First-principles data

With r2SCAN with HSE06 band edges, we obtain for Yb on Cd2SeTe(001) (remark: this method failed a lab check: a barrier's change between two contacts on one III–V crystal; this method failed a lab check: a barrier's change between two nitrides or other such compounds on Si or Ge) a p-type Schottky barrier height of 1.46 eV.
With r2SCAN with HSE06 band edges, we obtain for crystalline HfAlN2 on amorphous HfO2 with 4.5 O/nm² between them (remark: a learned potential made the glass; doubtful) a p-type Schottky barrier height of 4.379 eV.
With r2SCAN with HSE06 band edges, we obtain for amorphous SiO2 covered by W3Co (remark: a learned potential made the glass; doubtful) a p-type Schottky barrier height of 5.054 eV.
Calculations on amorphous Zr0.6Nd0.4O1.8 deposited on GaN with r2SCAN with hybrid band edges (remark: a learned potential made the glass; 4f levels left out) yield a hole tunneling barrier of 0.927 eV.